First-principles data

* YPdSn (No. 189): PBEsol+U+SOC density of states N(E) averaged over approximately EF ± 0.2 eV 0.361 states/eV per atom
* NiLi2CuO4 (P2/m): PBEsol+SOC density of states N(E) averaged over approximately EF ± 0.2 eV 0.452 states/eV per atom, highest spin magnetic moment among all atomic sites 0.802 μ_B, largest orbital moment magnitude on any atom 0.066 μ_B
* LuYMg6 (P4/mmm): LDA (VWN) (remark: doubtful) density of states N(E) averaged over approximately EF ± 0.2 eV 0.901 states/eV per atom
* InTeS(010) surface (No. 63), 13.8-Å-thick slab: HSE06 density of states N(E) averaged over approximately EF ± 0.2 eV 0.427 states/eV per atom
* In5Sn (Cmmm): r2SCAN+SOC density of states N(E) averaged over approximately EF ± 0.2 eV 0.448 states/eV per atom
* YAg4Al (F-43m): SCAN+rVV10 (remark: doubtful: the average over energy may be far from the value at the Fermi level itself, and can even change the other way) density of states N(E) averaged over approximately EF ± 0.2 eV 0.153 states/eV per atom
* NbRuIrCo (No. 47): HSEsol density of states N(E) averaged over approximately EF ± 0.2 eV 0.457 states/eV per atom, Fermi velocity averaged over the Fermi surface 6.030 10⁵ m/s, GH 188.0 GPa, Young's modulus E in the Hill approximation 472.8 GPa, ν (Hill average) 0.257, polycrystalline P-wave velocity 6.426 km/s
* BaRuPF (No. 129), +2% uniaxial deformation along [100]: PBEsol density of states N(E) averaged over approximately EF ± 0.2 eV 0.310 states/eV per atom, strain energy per atom 2.817 meV per atom, uniaxial stress (tension positive) 2.334 GPa
* Ni₂CuAl₄ (No. 166): HLE17 density of states N(E) averaged over approximately EF ± 0.2 eV 0.308 states/eV per atom
* Zr₃ReAl₃Si₂ (No. 189): BLYP density of states N(E) averaged over approximately EF ± 0.2 eV 0.564 states/eV per atom
* Ru₉Ni (No. 187), biaxially strained by -1.2% in the (0001) plane: vdW-DF3-opt1 density of states N(E) averaged over approximately EF ± 0.2 eV 0.901 states/eV per atom
* Au2WSe (R-3m): vdW-DF3-opt2 density of states N(E) averaged over approximately EF ± 0.2 eV 1.365 states/eV per atom, Fermi velocity averaged over the Fermi surface 2.359 10⁵ m/s
* Ba₄SnP (No. 123): r2SCAN density of states N(E) averaged over approximately EF ± 0.2 eV 0.592 states/eV per atom, directionally averaged bare plasma frequency 1.825 eV, ωp (basal plane) 1.745 eV, Drude plasma energy ħω_p along the c axis 1.975 eV, (ρλ)_avg over directions 45.90 10⁻¹⁶ Ω m², basal-plane resistivity scaling figure of merit (ρ0λ) 48.12 10⁻¹⁶ Ω m²
* Al₄HfZr₂C₆(0001) surface (No. 166), 16.3-Å-thick slab: HSEsol density of states N(E) averaged over approximately EF ± 0.2 eV 0.128 states/eV per atom
* ZrTaNi₂Au₂Al₂ (No. 156): HSE06 density of states N(E) averaged over approximately EF ± 0.2 eV 0.242 states/eV per atom
* HfAuPtZn (No. 216): WC density of states N(E) averaged over approximately EF ± 0.2 eV 0.478 states/eV per atom, Fermi velocity averaged over the Fermi surface 6.942 10⁵ m/s